DFT results

## orthorhombic BMoTi [No. 63]
r2SCAN meta-GGA results
L* value: 79
redness (a*): 0.00
colour coordinate b*: 2
chroma in the CIE L*a*b* colour space: 2

## orthorhombic As2CdEu2 [No. 36]
r²SCAN+rVV10 results
L* value: 64
redness (a*): 1
colour coordinate b*: -6
chroma in the CIE L*a*b* colour space: 6

## tetragonal As2CoLaRh [No. 129]
r2SCAN meta-GGA results
L* value: 73
redness (a*): 5
colour coordinate b*: 4
chroma in the CIE L*a*b* colour space: 6

## WCo8 [I4/mmm]
r2SCAN meta-GGA results
L* value: 83
redness (a*): 2
colour coordinate b*: 2
chroma in the CIE L*a*b* colour space: 2

## orthorhombic AgCaGaSr [No. 38]
r2SCAN meta-GGA results
L* value: 81
redness (a*): 2
colour coordinate b*: 8
chroma in the CIE L*a*b* colour space: 8

## tetragonal BaGe2Sn2 [No. 139]
r2SCAN meta-GGA results
L* value: 83
redness (a*): 1
colour coordinate b*: 1
chroma in the CIE L*a*b* colour space: 1

## monoclinic CaLaN4 [No. 5]
r2SCAN meta-GGA results
L* value: 81
redness (a*): -4
colour coordinate b*: 26
chroma in the CIE L*a*b* colour space: 26

## monoclinic BaZn2 [No. 15]
r2SCAN meta-GGA results
L* value: 80
redness (a*): -1
colour coordinate b*: -5
chroma in the CIE L*a*b* colour space: 5

## tetragonal In5IrLa [No. 123]
r2SCAN meta-GGA results
L* value: 80
redness (a*): 0.00
colour coordinate b*: 1
chroma in the CIE L*a*b* colour space: 1

## monoclinic Cu7Zn3 [No. 12]
r2SCAN meta-GGA results
L* value: 90
redness (a*): 2
colour coordinate b*: 28
chroma in the CIE L*a*b* colour space: 28

## tetragonal La2Ni2Sb [No. 127]
r2SCAN meta-GGA results
L* value: 78
redness (a*): -1
colour coordinate b*: 5
chroma in the CIE L*a*b* colour space: 5

## Ba2CuGa7 [P-4m2]
r2SCAN meta-GGA results
L* value: 81
redness (a*): 1
colour coordinate b*: 2
chroma in the CIE L*a*b* colour space: 2

## Zr4In [Imma]
r2SCAN meta-GGA results
L* value: 79
redness (a*): 2
colour coordinate b*: 2
chroma in the CIE L*a*b* colour space: 3

## orthorhombic Ir2RhSnY3Zn2 [No. 38]
r2SCAN meta-GGA results
L* value: 77
redness (a*): 2
colour coordinate b*: -1
chroma in the CIE L*a*b* colour space: 2

## cubic Ca8N [No. 225]
r2SCAN meta-GGA results
L* value: 82
redness (a*): -1
colour coordinate b*: 18
chroma in the CIE L*a*b* colour space: 18

## cubic IrRuScSn [No. 216]
r2SCAN meta-GGA results
L* value: 75
redness (a*): 6
colour coordinate b*: 6
chroma in the CIE L*a*b* colour space: 8

## cubic TiVZr2 [No. 225]
r2SCAN meta-GGA results
L* value: 73
redness (a*): 4
colour coordinate b*: -4
chroma in the CIE L*a*b* colour space: 5

## tetragonal Pd4Pt4Sb [No. 139]
r2SCAN meta-GGA results
L* value: 85
redness (a*): 0.00
colour coordinate b*: 4
chroma in the CIE L*a*b* colour space: 4

## tetragonal Au12InZn3 [No. 123]
r2SCAN meta-GGA results
L* value: 82
redness (a*): 6
colour coordinate b*: 6
chroma in the CIE L*a*b* colour space: 8

## tetragonal GeMgPt6 [No. 123]
r2SCAN meta-GGA results
L* value: 82
redness (a*): 0.00
colour coordinate b*: -2
chroma in the CIE L*a*b* colour space: 2

## cubic AsPdSn [No. 216]
r2SCAN meta-GGA results
L* value: 80
redness (a*): 4
colour coordinate b*: -1
chroma in the CIE L*a*b* colour space: 4

## rhombohedral C2GeV4 [No. 166]
r2SCAN meta-GGA results
L* value: 80
redness (a*): 2
colour coordinate b*: 6
chroma in the CIE L*a*b* colour space: 7

## orthorhombic CuSi4Zr2 [No. 63]
r2SCAN meta-GGA results
L* value: 77
redness (a*): 0.00
colour coordinate b*: 0.00
chroma in the CIE L*a*b* colour space: 0.00

## Ti3CAs [Cmcm]
r2SCAN meta-GGA results
L* value: 75
redness (a*): 1
colour coordinate b*: 6
chroma in the CIE L*a*b* colour space: 6